{"compound": "cubic K2LiAlF6", "space_group": "Fm-3m", "system": "temperature: 300, mass of: Li, mass: 1.0", "method": "Boltzmann equation in r2SCAN, with Li's mass set to 1", "Tr(κph)/3 at T = 300 K from the phonon Boltzmann equation at the r2SCAN level, with one atomic species assigned a different mass [W m-1 K-1]": 3.67, "maximum directional κL at 300 K from the r2SCAN phonon Boltzmann transport equation with one element's mass modified [W m-1 K-1]": 3.67, "lattice thermal conductivity along the least conductive direction at 300 K (BTE, r2SCAN, one element's atomic mass modified) [W m-1 K-1]": 3.67, "κL,max/κL,min at 300 K (r²SCAN, BTE, mass of one element modified)": 1.00, "direction-averaged κL at 300 K without isotope scattering (r2SCAN phonon BTE, modified atomic mass for one element) [W m-1 K-1]": 3.68, "mean phonon Γ/ω at 300 K (r2SCAN BTE, atomic mass of one species altered) [%]": 3.56}
{"compound": "Ga2ClBr5", "space_group": "Pm", "method": "rev-vdW-DF2", "ΔEf [eV atom⁻¹]": -0.99}
{"compound": "LuAlB2O6", "space_group": "R-3", "method": "SevenNet-0 (machine-learned potential)", "bulk modulus K [GPa]": 165}
{"compound": "ScSbTe", "space_group": "Pnma", "method": "r2SCAN+rVV10", "energy above hull (E_hull) [meV per atom]": 65, "cohesive energy of the solid [eV atom⁻¹]": 4.16, "D_calc [g/cm³]": 6.47, "heat of formation with spin-orbit effects included [eV atom⁻¹]": -0.983}
{"compound": "K2CuBr3", "space_group": "Pnma", "method": "r2SCAN+rVV10", "per-axis rms displacement of K atoms from equilibrium at 298 K [angstrom]": 0.157, "per-axis rms displacement of Cu atoms from equilibrium at 298 K [angstrom]": 0.169, "per-axis rms displacement of Br atoms from equilibrium at 298 K [angstrom]": 0.146}
{"compound": "UOAt", "space_group": "P4/nmm", "method": "r2SCAN+rVV10", "average electron effective mass [m_0]": 1.20}
{"compound": "Zr3TeSe2", "space_group": "R32", "method": "SevenNet-0 (machine-learned potential)", "bulk modulus K [GPa]": 106}
{"compound": "RbLu(SeO4)2", "space_group": "P-3", "method": "DFT-r2SCAN", "ΔEf [eV atom⁻¹]": -1.68}
{"compound": "Li3Np2PuSe6", "space_group": "C2/m", "method": "DFT-HSE06", "computed electronic band gap [eV]": 1.33}
{"compound": "Ni5Si2", "space_group": "Cccm", "method": "DFT-r2SCAN", "DOS(EF) [per eV per atom]": 0.49}
{"compound": "NaPt3O4", "space_group": "Pm-3n", "system": "holes", "method": "r2SCAN + spin-orbit coupling", "remark": "The undoped crystal's own electrons and holes change the coefficient by 10 μV/K or more up to 10²¹ per cm³ at 300 K, up to 10²¹ at 600 K and up to 10²¹ at 900 K, and the second set's often at heavier doping and lower temperature too. Those values hang on the overlap, and on giving electrons and holes the same relaxation time. r2SCAN can close a real gap", "highest power factor normalised by the relaxation time at 300 K [×10¹⁰ W/(m K² s)]": 0.60, "highest power factor normalised by the relaxation time at 600 K [×10¹⁰ W/(m K² s)]": 2.0, "highest power factor normalised by the relaxation time at 900 K [×10¹⁰ W/(m K² s)]": 3.6}
{"compound": "SrTiPd2Al", "space_group": "I-4m2", "method": "DFT-PBEsol", "ΔEf [eV atom⁻¹]": -0.54}
{"compound": "P4/mmm K2PdCl4(201) on F-43m InP(110)", "method": "r2SCAN+rVV10", "work of separation W_sep [J/m2]": 0.259, "shortest film–substrate distance [angstrom]": 2.69, "interface dipole Δ [eV]": -1.15}
{"compound": "Zr4AlB7", "space_group": "P-6m2", "method": "DFT-HSE06", "ΔEf [eV atom⁻¹]": -0.87}
{"compound": "Ca2RhSnGe", "space_group": "C2/m", "method": "DFT-r2SCAN", "mean Bader charge on calcium atoms [e]": 1.37, "mean Bader charge on rhodium atoms [e]": -1.26, "mean Bader charge on tin atoms [e]": -0.20, "mean Bader charge on germanium atoms [e]": -1.28}
{"compound": "(100) ZrNbO4 surface", "space_group": "C2/m", "system": "O-terminated, with Nb, O and O beneath", "method": "DFT-r2SCAN", "isotropic part of the surface stress tensor (positive for tension) [N/m]": -2.9}
{"compound": "La2CoSnO6", "space_group": "C2/m", "method": "r2SCAN+U", "elastic stiffness C11 [GPa]": 225, "elastic stiffness C12 [GPa]": 102, "elastic stiffness C13 [GPa]": 120, "elastic stiffness C22 [GPa]": 247, "elastic stiffness C23 [GPa]": 106, "elastic stiffness C33 [GPa]": 264}
{"compound": "amorphous Y0.6Zr0.4O1.7 on top of Si", "method": "dielectric-dependent PBE0", "remark": "a learned potential made the glass; this method failed its lab check", "computed insulator band gap [eV]": 5.831}
{"compound": "Sr2Au3Ge", "space_group": "Pmm2", "method": "DFT-r2SCAN", "maximum ρλ over the transport axes [×10⁻¹⁶ Ω m²]": 24.9}
{"compound": "Ag2PbCuF8", "space_group": "P-1", "method": "DFT-r2SCAN", "electron DOS mass mde [m_0]": 5.4, "effective density of states in the conduction band at 300 K [per cm³]": 3.2e+20, "CB1–CB2 separation within the CBM spin channel [eV]": 0.23, "effective mass of holes [m_0]": 3.5, "density-of-states mass md* for holes [m_0]": 4.8, "valence-band effective DOS at 300 K [per cm³]": 2.7e+20}
{"compound": "rock salt lanthanum phosphide", "method": "r2SCAN + spin-orbit coupling", "remark": "The undoped crystal's own electrons and holes change the coefficient by 10 μV/K or more up to 10¹⁹ per cm³ at 300 K, up to 10²⁰ at 600 K and up to 10²⁰ at 900 K, and the second set's often at heavier doping and lower temperature too. Those values, of which some even have their sign reversed, hang on the gap, and on giving electrons and holes the same relaxation time. r2SCAN usually makes a gap too narrow. HSE06 gives these bands a gap of 0.07 eV", "intrinsic carrier density at 300 K [per cm³]": 3.8e+18, "intrinsic carrier density at 600 K [per cm³]": 2.1e+19, "intrinsic carrier density at 900 K [per cm³]": 5.4e+19}
{"compound": "Mg3Pt12Bi", "space_group": "P4/mmm", "method": "DFT-r2SCAN", "plasma frequency ωp [eV]": 3.98, "Fermi-surface rms average of vF [×10⁵ m/s]": 3.61, "ρλ [×10⁻¹⁶ Ω m²]": 12.5, "minimum plasma frequency [eV]": 2.91, "Drude plasma energy (maximum over directions) [eV]": 4.42, "resistivity–mean free path product along the best axis [×10⁻¹⁶ Ω m²]": 10.3}
{"compound": "Bi2CdZrO6", "space_group": "R3", "method": "r2SCAN + spin-orbit coupling", "energy separation of the spin-split valence bands [meV]": 15, "spin splitting of the conduction band [meV]": 360, "spin-splitting parameter α of the conduction band [eV Å]": 1.2}
{"compound": "NiAgTe", "space_group": "P4/nmm", "method": "HISS", "lowest optical-branch frequency at the BZ center (negative for an imaginary mode) [1/cm]": 61.05}
{"compound": "IrPd3Zn4", "space_group": "P4/mmm", "method": "MACE-MPA-0 (machine-learned potential)", "lowest optical-branch frequency at the BZ center (negative for an imaginary mode) [1/cm]": 64.18}
{"compound": "Au3Bi2Sb", "space_group": "Cmcm", "method": "r2SCAN+rVV10", "maximum ρλ over the transport axes [×10⁻¹⁶ Ω m²]": 12.5}
{"compound": "C5H4Br13Cu5N", "space_group": "P-1", "method": "DFT-HSE06", "computed electronic band gap [eV]": 1.74}
{"compound": "Y2Mg3Rh2", "space_group": "C2/m", "method": "DFT-r2SCAN", "hyperbolic spectral bandwidth Δ(ħω) [eV]": 0.00, "average imaginary part of the interband relative permittivity (800–2500 nm)": 37}
{"compound": "Nb2MoRu4Ag", "space_group": "P4/mmm", "system": "neutral v_{Ag}, 32-atom simulation cell", "method": "GAM", "N(E) within ~0.4 eV of EF [states/eV per atom]": 0.745}
{"compound": "(11-20) Hf2CSb surface", "space_group": "R-3m", "system": "t_film = 6.8 Å", "method": "DFT-PBEsol", "N(E) within ~0.2 eV of EF [states/eV per atom]": 0.483}
{"compound": "Sr2PdAl3", "space_group": "R-3m", "method": "DFT-r2SCAN", "unscreened intraband plasma energy [eV]": 4.76, "minimum Drude plasma frequency over polarization directions [eV]": 4.49, "lowest volume plasmon energy Ep [eV]": 12.54, "quasi-static Q_LSPR (−ε1/ε2) at 633 nm": 0.70, "solar absorptance of an opaque sample [%]": 34, "VLT (10 nm film) [%]": 34}
{"compound": "GeSiO4", "space_group": "I-4", "method": "DFT-r2SCAN", "main Raman peak position [1/cm]": 395, "area % of the strongest Raman peak": 75, "scattering efficiency of the strongest Raman line [×10⁻⁹ per cm per sr]": 140, "sum of the scattering efficiencies of all Raman lines [×10⁻⁹ per cm per sr]": 180, "average electronic dielectric constant": 2.37}